{"formula": "Mg3Y6Cu2Ni", "sg": "Cmmm, No. 65", "case": "-0.5% biaxial strain parallel to (010)", "xc": "r²SCAN", "longest Ni bond length in the first coordination shell [angstrom]": 2.936, "out-of-plane strain normal to (010) [%]": 0.451}
{"formula": "ordered W0.8Mo0.2N", "sg": "P-6m2, No. 187", "xc": "AM05", "near-Fermi-level density of states (DOS, window half-width ≈ 0.4 eV) [states/eV per atom]": 0.540}
{"formula": "Mn5Fe5Si2C2", "sg": "Cmcm", "xc": "r²SCAN", "magnetization [T]": 1.39, "spin polarization at the Fermi level [%]": 9}
{"formula": "chromium jarosite (KCr3(SO4)2(OH)6)", "xc": "r²SCAN+U", "bulk modulus [GPa]": 58}
{"formula": "FeCo3", "sg": "C2/m", "xc": "r²SCAN", "C11 [GPa]": 327, "C12 [GPa]": 154, "C13 [GPa]": 126, "C22 [GPa]": 290, "C23 [GPa]": 155, "C33 [GPa]": 325}
{"formula": "TlReO2F4", "sg": "P-42_1m, No. 113", "xc": "r²SCAN+rVV10", "exfoliation energy [meV/Å²]": 15.2, "E_exf per atom [meV atom⁻¹]": 26, "monolayer ionization potential [eV]": 8.63}
{"formula": "Rb2NdBiS4", "sg": "P2/m, No. 10", "xc": "HSE06", "remark": "4f levels left out", "theoretical VBM–CBM gap [eV]": 2.7}
{"formula": "ZnBe(CN2)2", "sg": "I-42d, No. 122", "xc": "r²SCANh", "theoretical smallest direct band-gap energy E_g,dir [eV]": 4.57, "density [g cm⁻³]": 2.89, "formation energy with respect to competing phases [meV atom⁻¹]": 28}